* Hf2NiAl3 (R-3m): r2SCAN meta-GGA unit cell volume (hexagonal axes, 18 atoms) 289.6 Å³, volume per atom 16.09 Å³
* BeGeB2N4 (I-42m, No. 121): r2SCAN meta-GGA cell volume V 118.6 Å³, number of atoms in the cell 16
* PbZnSeTe (R3m): revPBE (remark: doubtful: it relaxed to a cell whose proportions differ from the given one's by over 8%) volume of the unit cell (hexagonal axes, Z = 3) 402.7 Å³
* Ge2InBiTe5 (P3m1): rev-vdW-DF2 unit cell volume 273.1 Å³, number of atoms in the cell 9
* Nb3V2N5 (R-3m, No. 166): DFT (PBE) unit cell volume (hexagonal axes) 299.9 Å³, number of formula units Z 3
* ScIBr2 (C2/m): r2SCAN+rVV10 unit cell volume (16 atoms) 530.6 Å³
* Mg4NSbBr2 (I-4m2, No. 119): PET-OMAD-S (machine-learned potential) conventional cell volume 332.2 Å³, number of atoms in the cell 16
* RbKO (P4/nmm): DFT-LDA cell volume 127.9 Å³, number of formula units Z 2
* K3La3ZrS8 (R-3m): r2SCAN+rVV10 volume of the conventional unit cell (hexagonal axes) 1314 Å³, number of formula units Z 3
* TlGd2CuO4 (P-3m1, No. 164): r2SCAN+U+rVV10 volume of the unit cell 132.2 Å³, number of formula units Z 1
* BaSrAu2Sn (C2): HSE06 hybrid DFT volume of the conventional unit cell (Z = 2) 291.9 Å³
* Cd6PAs3 (R-3m, No. 166): r2SCAN meta-GGA unit cell volume (hexagonal axes) 761.4 Å³, number of formula units Z 3
* alpha-Al2O3 (R-3c): rigid-ion Morse (force field) cell volume V (hexagonal axes) 250.1 Å³, number of formula units Z 6
* Si4C3Ge (P63mc, No. 186): DFT (PBEsol) unit cell volume 200.9 Å³, number of atoms in the cell 16
* Sr2ScPd7P3 (I-4m2, No. 119): r2SCAN meta-GGA unit cell volume (Z = 2) 464.6 Å³
* NaLiBi2O6 (R3, No. 146): PBEsol+D3(BJ) volume of the unit cell (hexagonal axes) 377.5 Å³, number of formula units Z 3